PtSiSb2 (Cmc2_1, no. 36); r2SCAN+rVV10; density: 8.82 g/cm³; energy above competing phases: 26 meV/atom; cohesive energy: 4.50 eV/atom; states at Fermi level: 0.03 per eV per atom
Ba2MnSe4 (Pnma, no. 62); HSE06; calculated gap of one spin: 2.99 eV
Y5Mg4Al (P4/mmm), (101) surface, ending in YMg over YMg and YAl; r2SCAN; work function: 3.17 eV
Pd2AgAu3 (P4/mmm); r2SCAN; volume: 16.5 Å³/atom
TiTaMo6 (Amm2, no. 38); PBEsol; lowest optical phonon at the zone centre (negative if imaginary): 159.2 cm⁻¹; electron-phonon coupling constant λ: 0.277; electrons' mean free path at 300 K: 14.65 nm
cubic niobium-tin, Mo-on-Nb substitution (MoNb), substituted fraction x = 1/24; rev-vdW-DF2 (remark: doubtful: it includes the strain energy of another functional's geometry); substitution energy: 0.18 eV
SrBi5O9 (P1, no. 1); r2SCAN+rVV10; mean Bader charge (Sr): 1.64 e; mean Bader charge (Bi): 1.92 e; mean Bader charge (O): -1.25 e
Y2MgTe3 (R-3c); r2SCAN+rVV10; reflectance (450 nm): 24 %; reflectance (550 nm): 14 %; reflectance (633 nm): 28 %; reflectance (650 nm): 30 %
Y4Pt4O13 (Imm2, no. 44), (101)-oriented surface; r2SCAN (remark: may be polar); surface energy: 1.64 J/m2
BaSrAuAs (F-43m, no. 216); r2SCAN+rVV10; electron density of states mass: 0.89 m_e; effective density of conduction states at 300 K: 2.1e+19 per cm³; distance to the next conduction band: 1.11 eV; hole mass: 0.31 m_e; hole density of states mass: 1.5 m_e; effective density of valence states at 300 K: 4.5e+19 per cm³
Sr6TiRu2O12 (C2/m, no. 12); r2SCAN; net magnetic moment: 0.00 μB/atom
HfTaAs (Pnma, no. 62); r2SCAN; interband ε2 (3 eV): 15; interband ε2 (5 eV): 13
Ca4MgSi2N6 (Fddd, no. 70), vacant Mg site (VMg); r2SCAN with HSE06 band edges; emission width at 300 K (electron capture at charge -1): 0.41 eV
TaPd6Al (P4/mmm), +2% uniaxial strain along [001]; r2SCAN; volume: 15.0 Å³/atom
AgNbTeO6 (P-31c, no. 163), electrons as charge carriers; HSE06+SOC; Seebeck coefficient at 300 K (doping 1e+18 per cm³): -515 μV/K; Seebeck coefficient at 300 K (doping 1e+19 per cm³): -320 μV/K; Seebeck coefficient at 300 K (doping 1e+20 per cm³): -149 μV/K; Seebeck coefficient at 300 K (doping 1e+21 per cm³): -30 μV/K
Sr3Au4In4 (Immm, no. 71); r2SCAN; mean Bader basin volume (Sr): 19.7 Å³; mean Bader basin volume (Au): 31.5 Å³; mean Bader basin volume (In): 23.9 Å³
Sr2CrVO6 (Fm-3m, no. 225), 300 K; r2SCAN+U; median free path (heat carriers): 8.9 nm; median speed (heat carriers): 4.1 km/s; median lifetime (heat carriers): 3.5 ps
langasite-type CTGS, p-type carriers; HSE06+SOC (remark: The holes are so heavy that they may hop rather than move in bands, which the calculation assumes); Seebeck coefficient at 600 K (doping 1e+18 per cm³): 852 μV/K; Seebeck coefficient at 600 K (doping 1e+19 per cm³): 654 μV/K; Seebeck coefficient at 600 K (doping 1e+20 per cm³): 456 μV/K; Seebeck coefficient at 600 K (doping 1e+21 per cm³): 256 μV/K
rock-salt scandium monosulfide, -0.75% [001] uniaxial strain; HSE06; lowest optical phonon at the zone centre (negative if imaginary): 325.6 cm⁻¹
NpHI6 (C2/m, no. 12); r2SCAN+rVV10; largest spin moment within a sphere: 2.80 μB
dinickel germanide (P-3m1, no. 164); r2SCAN; formation energy: -0.15 eV/atom; vs lab value: Ni2Ge (Pnma): formation enthalpy = -26.3 kcal/mol (298 K)
MoMn2GaN (P4/mmm, no. 123); r2SCAN; field gradient Vzz (N): -1.94 ×10²¹ V/m²; field gradient's asymmetry (N): 0.44; quadrupole coupling size (N): 0.961 MHz; highest NQR line (N): 0.828 MHz
clinocervantite (antimony tetroxide), vacant O site (VO), 8f lattice site located at 0.19, 0.45, 0.68; r2SCAN with HSE06 band edges; transition level above valence band (+2/0): 1.60 eV; transition level below conduction band (+2/0): 1.92 eV; transition level above valence band (0/-1): 2.49 eV; transition level below conduction band (0/-1): 1.02 eV; transition level above valence band (-1/-2): 2.62 eV; transition level below conduction band (-1/-2): 0.90 eV
iridium diselenide (Pnma, no. 62); PBE0; calculated least direct gap: 1.84 eV